SOGGA run on Sr2SbBr (space group I41/amd, tetragonal) finished: unit-cell volume (16 atoms) = 552.6 Å³, volume per atom = 34.54 Å³
DFT-r2SCAN run on vacancy-ordered double perovskite Cs2RuBr6 finished: unit-cell volume = 1243 Å³, number of atoms in the cell = 36
DFT-r2SCAN run on Mn2Si3 (manganese silicide) (space group P-4c2, tetragonal) finished: unit-cell volume = 250.0 Å³, number of atoms in the cell = 20
HSEsol run on alpha-Dy2S3 finished: unit-cell volume (Z = 4) = 414.4 Å³
GFN1-xTB (tight binding) run on Ga3AlNAs3 (space group P3m1, trigonal) finished: unit-cell volume = 164.8 Å³, number of atoms in the cell = 8
rigid-ion Morse (force field) run on Ba2SrCo3O6 (barium strontium cobalt oxide) (space group C2, monoclinic) finished: unit-cell volume = 399.1 Å³, number of formula units Z = 2
DFT-r2SCAN run on HfMoZn4 (space group F-43m) finished: unit-cell volume = 353.5 Å³, number of formula units Z = 4
DFT-HSE06 run on TiPdGe (titanium palladium germanide) (space group P-62m, hexagonal) finished: unit-cell volume = 138.8 Å³, number of atoms in the cell = 9
DFT-r2SCAN run on CaZnHf2N4 (space group R3m) finished: unit-cell volume (hexagonal axes, Z = 3) = 301.9 Å³
PBE+U run on EuReC4 (space group Pbam) finished: unit-cell volume (24 atoms) = 266.4 Å³
DFT-r2SCAN run on LiMgBeH5 (lithium magnesium beryllium hydride) (space group P-1, triclinic) finished: unit-cell volume = 148.6 Å³, number of atoms in the cell = 16
SevenNet-l3i5 (machine-learned potential) run on Ni2InBi intermetallic (space group Pmn21, orthorhombic) finished: unit-cell volume = 141.9 Å³, number of formula units Z = 2
MACE-MPA-0 (machine-learned potential) run on WPtNi (space group I4mm) finished: unit-cell volume = 84.57 Å³, number of formula units Z = 2
vdW-DF-cx run on Co2CrS4 (cobalt chromium sulfide) (space group P-42m, tetragonal) (remark: doubtful) finished: unit-cell volume = 121.5 Å³, number of formula units Z = 1, volume per atom = 17.36 Å³
DFT-r2SCAN run on TaNbO5 (space group C2) finished: unit-cell volume (28 atoms) = 336.6 Å³, volume per atom = 12.02 Å³
SevenNet-0+D3(BJ) (machine-learned potential) run on Ba3ZrHf2O9 (space group P-3m1) finished: unit-cell volume (Z = 1) = 221.7 Å³
DFT-r2SCAN run on In2AlGa3As4Sb2 (space group P1, triclinic) finished: unit-cell volume (12 atoms) = 318.6 Å³
DFT-PBE run on Pt finished: unit-cell volume = 62.52 Å³, number of atoms in the cell = 4
DFT-r2SCAN run on NaBiTi2O6 (space group R3) finished: unit-cell volume (hexagonal axes) = 352.3 Å³, number of formula units Z = 3, volume per atom = 11.74 Å³
PET-MAD-S 1.6 (machine-learned potential) run on ZnTe (zinc telluride) (space group P6422, hexagonal) finished: unit-cell volume = 155.8 Å³, number of formula units Z = 3, volume per atom = 25.96 Å³
r²SCAN+rVV10 run on Sc4Se3S (space group R-3m, rhombohedral) finished: unit-cell volume (hexagonal axes) = 468.5 Å³, number of atoms in the cell = 24
DFT (LDA) run on rutile SnO2 finished: unit-cell volume (Z = 2) = 71.43 Å³
DFT-r2SCAN run on Ru4Al3Ge (space group P4/mmm) finished: unit-cell volume = 106.5 Å³, number of formula units Z = 1
r²SCAN+rVV10 run on CsBiO2 (cesium bismuth oxide) (space group C2/c, monoclinic) finished: unit-cell volume = 374.7 Å³, number of atoms in the cell = 16
DFT-HSE06 run on LaRuSiO5 (space group P-1, triclinic) finished: unit-cell volume (32 atoms) = 390.1 Å³, volume per atom = 12.19 Å³
SevenNet-l3i5 (machine-learned potential) run on ScInPbI6 (space group P312) finished: unit-cell volume = 423.9 Å³, number of formula units Z = 1
DFT-r2SCAN run on MnIr4Zn2Sn (space group P4/mmm) finished: unit-cell volume = 115.6 Å³, number of atoms in the cell = 8, volume per atom = 14.45 Å³
DFT-r2SCAN run on K4Fe2O5 (potassium iron oxide) (space group P21/c, monoclinic) finished: unit-cell volume = 736.6 Å³, number of atoms in the cell = 44, volume per atom = 16.74 Å³
DFT-PBEsol run on InAlAsSb (space group R3m, rhombohedral) finished: unit-cell volume (hexagonal axes, 12 atoms) = 342.5 Å³, volume per atom = 28.54 Å³
MACE-MPA-0 (machine-learned potential) run on In2BiO5 (indium bismuth oxide) (space group C2/c, monoclinic) finished: unit-cell volume = 468.8 Å³, number of formula units Z = 4
DFT-r2SCAN run on HgZn3Se2Te2 (space group Pm) finished: unit-cell volume (8 atoms) = 216.1 Å³, volume per atom = 27.01 Å³
DFT-HSE06 run on CaInBr3 (calcium indium bromide) (space group R3m, rhombohedral) finished: unit-cell volume (hexagonal axes) = 572.6 Å³, number of atoms in the cell = 15